DFT results

ZnMn2(PO4)2 [C2/c]; r2SCAN+U; EFG Vzz (Zn) -2.43 ×10²¹ V/m²; asymmetry parameter of the electric field gradient at Zn 0.82; Zn NQCC (absolute value) 7.17 MHz; highest Zn NQR frequency 1.95 MHz
hexagonal GaN, Cd–P complex (Cd_{Ga}–P_{N}); HSE06 (remark: Cd_Ga–P_N can rearrange into a lower defect); pair binding energy for Cd_{Ga}^0 + P_{N}^0 -> (Cd_{Ga}-P_{N})^0 (energy cost of separating the pair) 0.63 eV; pair binding energy for Cd_{Ga}^- + P_{N}^0 -> (Cd_{Ga}-P_{N})^- (energy cost of separating the pair) -0.18 eV
K7TaO6 [R3]; r2SCAN+D3(BJ) (remark: doubtful: it includes the strain energy of another functional's geometry); heat of formation -1.85 eV/atom
Rb2BaOs2O7 [I4/mmm]; r2SCAN; Os–O nearest-neighbor distance 1.86 Å; Ba–O nearest-neighbor distance 2.79 Å; Rb–O nearest-neighbor distance 2.81 Å
triclinic C28H18Eu2N4O16S2 [P-1, no. 2]; r2SCAN+rVV10; average N Bader charge -1.35 e; average H Bader charge 0.28 e; average Eu Bader charge 2.19 e; average C Bader charge 0.37 e; average O Bader charge -1.32 e; average S Bader charge 3.37 e
monoclinic BiSnF7 [P2_1/c, no. 14]; r2SCAN; electron DOS mass mde 1.5 m_e; effective density of states in the conduction band at 300 K 4.4e+19 cm⁻³; energy separation between the two lowest conduction bands 0.17 eV; effective mass of a hole (m*h) 0.99 m_e; valence-band density-of-states effective mass 1.2 m_e; effective density of states at the valence band edge at 300 K 3.2e+19 cm⁻³
I4/mmm Bi2O2Se(103) on P-4m2 InGaP2(100) [zincblende (110)]; r2SCAN+rVV10; interfacial work of separation 0.726 J m-2; smallest cross-interface atomic separation 1.63 Å; dipole potential step across the interface -0.979 eV
orthorhombic CuFe2S3; RPBE; elastic constant C33 90.3 GPa; elastic constant C44 24.2 GPa; elastic constant C66 17.9 GPa
orthorhombic LiCaSb [Pnma, no. 62]; r2SCAN (remark: without LO-TO splitting); highest phonon wavenumber at q = 0 (without LO–TO splitting) 361 1/cm
tetragonal Be2GeSiP4 [I-4, no. 82], at 600 K; r2SCAN; intragranular κ_lat along the a axis (grain size 100 nm) 12 W/m-K; phonon thermal conductivity in the b direction inside one 100 nm grain 12 W/m-K; c-axis lattice thermal conductivity of a single 100 nm grain 11 W/m-K
tetragonal SrGaAlS4 [P4/nbm, no. 125]; r2SCAN+D3(BJ)-ATM+SOC; heat of formation -1.59 eV/atom
monoclinic Bi3ScO6 [P2_1/c, no. 14], hole carriers; HSE06 + spin-orbit coupling; (PF/τ)_max (300 K) 17 ×10¹⁰ W/(m K² s); (PF/τ)_max (600 K) 27 ×10¹⁰ W/(m K² s); (PF/τ)_max (900 K) 31 ×10¹⁰ W/(m K² s)